Simulation summary

At the r2SCAN+U level, Cs2RbVF6 [R-3m] shows an electrons per atom (filled shells, F 2p) of 5.7 and a band centre from the valence band top (filled shells, F 2p) of -4.49 eV.
At the DFT-r2SCAN level, Zr5Si2As2 [Cmce, #64] shows a field gradient Vzz (Si) of 2.39 ×10²¹ V/m², a field gradient's asymmetry (Si) of 0.25, a field gradient Vzz (As) of 3.78 ×10²¹ V/m², a field gradient's asymmetry (As) of 0.65, a quadrupole coupling size (As) of 28.4 MHz and a highest NQR line (As) of 15.2 MHz.
At the r2SCAN+U level, Tb2Cu(SO4)2(TeO3)2 [P-1] (remark: 4f levels left out) shows an energy above hull of 0.0 meV/atom, a density of 5.45 g/cm³, a net moment without 4f moments of 0.00 μB per formula unit and a formation energy with spin-orbit coupling of -2.089 eV/atom.
According to DFT-r2SCAN, LaCoSeO6 [P312, #149] has a refractive indices for light polarised (across c) of 2.247 and a refractive indices for light polarised (along c) of 2.030.
At the DFT-r2SCAN level, CaRuBN [P4/nmm, #129] shows a net magnetic moment of 0.1 μB per atom.
According to DFT-r2SCAN, SrRhCuGe2 [I-4m2] has a nearest neighbours (Cu–Ge) of 2.46 Å, a nearest neighbours (Rh–Ge) of 2.46 Å and a nearest neighbours (Sr–Ge) of 3.30 Å.
At the r2SCAN with HSE06 band edges level, N on S's site in AgCuIn2S4 [I-42m] (remark: further charges may be stable) shows a transition level above valence band (0/-1) of 0.51 eV and a transition level below conduction band (0/-1) of 0.57 eV.
At the MS2 level, BaGeSb [P-6m2, #187] shows a volume of 32 Å³ per atom.
According to r2SCAN+rVV10 shifted to the HSE06 gap, CsPbHoBr6 [P312, #149] has a refractive index at long wavelengths of 1.83, an electronic permittivity of 3.35, a refractive index at 589 nm of 1.88, a birefringence at long wavelengths of 0.037, a birefringence at 589 nm of 0.046 and a Abbe number of 22.
According to r2SCAN+U, Ca3Mo2O7 [Cc, #9] (T = 600 K) has a frequency below which heat is carried (50%) of 71 cm-1 and a frequency below which heat is carried (90%) of 212 cm-1.
According to r2SCAN+rVV10, AgRe2O8 [P-1, #2] has a hole mass (at 6° from b) of 3.0 m_e, a hole mass (at 5° from the normal to the ab plane) of 9.5 m_e and a hole mass (at 7° from the normal to the bc plane) of 18 m_e.
At the DFT-r2SCAN level, RhIr4 [R-3m] shows a bulk modulus of 360 GPa.
According to DFT-r2SCAN, Pd2GaSb [P21/c] has a field gradient Vzz (Ga) of -5.59 ×10²¹ V/m², a field gradient's asymmetry (Ga) of 0.65, a quadrupole coupling size (Ga) of 23.1 MHz, a highest NQR line (Ga) of 12.3 MHz, a field gradient Vzz (Sb) of -9.59 ×10²¹ V/m² and a field gradient's asymmetry (Sb) of 0.50.
At the r2SCAN+rVV10 with HSE06 band edges level, a film of cubic Laves phase NdMg2(111) on cubic BAs(111)A, coincidence cell 3 (remark: this method failed a lab check: a barrier's change between two metals on one substrate; 4f levels left out) shows an electron barrier of 1.06 eV and a hole barrier of 0.692 eV.
According to DFT-HSE06, NiCr15O24 [R3, #146] has a sizes of the largest moments within atomic spheres (Cr) of 2.43 μB and a sizes of the largest moments within atomic spheres (Ni) of 1.51 μB.
According to r2SCAN+U, Mg30MnNbO32 [P4/mmm, #123] has an other spins edge below the valence band top of 2.14 eV and an other spins edge above the conduction band bottom of 0.02 eV.
At the DFT-HSE06 level, In8W7Se15S7 [P3, #143] shows a calculated band gap of 0.9 eV.
According to r2SCAN+rVV10, InAsO3 [Pnma] has a density of 6.38 g/cm³, an energy above competing phases of 24 meV/atom and a cohesive energy of 4.43 eV/atom.
At the DFT-r2SCAN level, the (101) face of alpha-NaNH2 (outermost layer H, subsurface Na, from the bulk band edges) shows a surface ionization energy of 4.3 eV.
At the DFT-r2SCAN level, Ru2Sb2O7 [Fd-3m] shows a mean electron effective mass of 3.60 electron masses.
At the r2SCAN+rVV10 level, NaCaBrCl2 [P21/m] shows a mean electron effective mass of 0.45 electron masses.
At the DFT-r2SCAN level, La2Pd3Ga4Ge [P-4m2] shows an absorption of a small sphere in water (400 to 700 nm) of 21 μm²/μm³ and an absorption of a small sphere in water (700 to 1350 nm) of 5.3 μm²/μm³.
At the DFT-r2SCAN level, Pt2Bi [C2/m, #12] shows an absorption of a small sphere in water (400 to 700 nm) of 17 μm²/μm³ and an absorption of a small sphere in water (700 to 1350 nm) of 4.4 μm²/μm³.
According to DFT-r2SCAN, GdFe4Ga8 [I4/mmm, #139] has a volume of 15 Å³ per atom.
At the r2SCAN+rVV10 level, ordered CdSe0.5S0.5 [P-4m2, #115] shows an electrons per atom (filled shells, Cd 4d) of 10, a band centre from the valence band top (filled shells, Cd 4d) of -7.75 eV, an electrons per atom (filled shells, Se 4p) of 5.2, a band centre from the valence band top (filled shells, Se 4p) of -1.87 eV, an electrons per atom (filled shells, S 3p) of 5.2 and a band centre from the valence band top (filled shells, S 3p) of -2.22 eV.
According to DFT-r2SCAN, Sr3Ag4In2 [C2/m, #12] has an absorption of a small sphere in water (400 to 700 nm) of 34 μm²/μm³ and an absorption of a small sphere in water (700 to 1350 nm) of 5.6 μm²/μm³.
According to r2SCAN+rVV10, RbGePo3 [P-1] has a field gradient Vzz (Rb) of 1.82 ×10²¹ V/m², a field gradient's asymmetry (Rb) of 0.78, a quadrupole coupling size (Rb) of 5.89 MHz, a highest NQR line (Rb) of 3.23 MHz, a field gradient Vzz (Ge) of -5.00 ×10²¹ V/m² and a field gradient's asymmetry (Ge) of 0.79.
According to r2SCAN with HSE06 band edges, N on the O site in Sr4O(SeO3)Se2 [Pm, #6] (2c site (0.18, 0.14, 0.36), most favorable growth conditions for this defect) (remark: further charges may be stable) has a formation energy with Fermi level at valence band top (charge 0) of 3.22 eV and a formation energy with Fermi level at valence band top (charge -1) of 4.02 eV.
According to MACE-MPA-0 (machine-learned potential), Sn on the Ge site in rhombohedral GeTe (1 out of 27) has a substitution energy of -0.3 eV.
At the HSE06+D3(BJ) level, In4Se3S [R3m] (at 0.5 GPa) shows a calculated smallest direct gap of 1.259 eV.
At the DFT-r2SCAN level, BaTiO3 [P-3m1, #164] shows a bulk modulus of 148 GPa. In the lab, BaTiO3 (P4mm) shows a bulk modulus of 162 GPa.
At the r2SCAN+rVV10 level, ReNCl4 [I4, #79] (remark: without LO-TO splitting) shows a highest zone-center phonon frequency of 1043 cm⁻¹.